Calculated properties

According to PET-OMAD-S (machine-learned potential), ZrTaNb2N4 in P-6m2, No. 187 has a Voigt–Reuss–Hill shear modulus of 156.3 GPa, an isotropic Young's modulus in the Voigt–Reuss–Hill (VRH) scheme of 395.6 GPa, a single-crystal elastic constant C11 of 483.9 GPa, a single-crystal elastic constant C12 of 179.8 GPa, a single-crystal elastic constant C13 of 177.9 GPa and a single-crystal elastic constant C33 of 490.6 GPa.

At the PET-OMAD-S (machine-learned potential) level, In3NAs2 in I-4m2, No. 119 shows a Voigt–Reuss–Hill shear modulus of 28.61 GPa, an isotropic Young's modulus in the Voigt–Reuss–Hill (VRH) scheme of 75.72 GPa, a single-crystal elastic constant C11 of 123.3 GPa, a single-crystal elastic constant C12 of 37.89 GPa, a single-crystal elastic constant C13 of 58.38 GPa and a single-crystal elastic constant C33 of 88.48 GPa.

According to DFT (PBEsol), GeSi3 in P-4m2 has a Voigt–Reuss–Hill shear modulus of 59.38 GPa, an isotropic Young's modulus in the Voigt–Reuss–Hill (VRH) scheme of 145.4 GPa, a single-crystal elastic constant C11 of 175.3 GPa, a single-crystal elastic constant C12 of 30.94 GPa and a single-crystal elastic constant C13 of 57.82 GPa.

At the PET-OMat-S (machine-learned potential) level, CdBe4Se5 in I-4m2, No. 119 shows a Voigt–Reuss–Hill shear modulus of 38.79 GPa, an isotropic Young's modulus in the Voigt–Reuss–Hill (VRH) scheme of 97.19 GPa, a single-crystal elastic constant C11 of 123.8 GPa, a single-crystal elastic constant C12 of 22.35 GPa, a single-crystal elastic constant C13 of 46.49 GPa and a single-crystal elastic constant C33 of 112.3 GPa.